Pt3AgZn2 (space group P4/mmm) by PET-OMAD-S (machine-learned potential) -> cell volume V (Z = 1) 87.09 Å³
A15 niobium-tin (space group Pm-3n) by PET-OMAD-S (machine-learned potential) -> unit cell volume 145.4 Å³, number of atoms in the cell 8, volume per atom 18.18 Å³
Ag4BC (space group P4/mmm) by DFT-r2SCAN -> cell volume (Z = 1) 87.59 Å³
Au4Ni2Li3 (space group C2/m) by DFT-PBEsol -> unit cell volume (18 atoms) 251.8 Å³
Ca2H2S3 (space group R-3m) by DFT-r2SCAN -> volume of the conventional unit cell (hexagonal axes) 425.9 Å³, number of atoms in the cell 21
WAl (space group Fd-3m) by DFT-r2SCAN -> unit-cell volume (Z = 8) 240.8 Å³
BeHgSi2P4 (space group I-4) by DFT-r2SCAN -> unit cell volume 301.4 Å³, number of formula units Z 2
NbOI2 (space group C2) by rev-vdW-DF2 -> cell volume V 433.1 Å³, number of formula units Z 4